Computed values

[DFT (r2SCAN)] B20 manganese monogermanide (remark: doubtful): cell volume = 110.7 Å³, number of atoms in the cell = 8
[HSEsol] triclinic Ba₇MgAs₁₆S₃₂ (P1): cell volume (56 atoms) = 1467 Å³
[DFT (r2SCAN)] tetragonal Ti₃Mo₄ (I4/mmm): unit-cell volume (14 atoms) = 220.6 Å³
[DFT (r2SCAN)] rhombohedral YSbO₃ (R3m): cell volume (hexagonal axes, Z = 3) = 266.1 Å³, volume per atom = 17.74 Å³
[DFT-PBEsol] hexagonal manganese arsenide (P6₃/mmc): unit cell volume = 59.58 Å³, number of atoms in the cell = 4
[DFT-PBE] Cd2AsI (R-3m): volume of the conventional unit cell (hexagonal axes, Z = 3) = 336.2 Å³
[DFT-PBEsol] rhombohedral Hf₂CTe (R-3m): unit cell volume (hexagonal axes, Z = 3) = 207.8 Å³, volume per atom = 17.32 Å³
[DFT (r2SCAN)] orthorhombic La₃CO₂ (Immm): unit-cell volume = 220.8 Å³, number of formula units Z = 2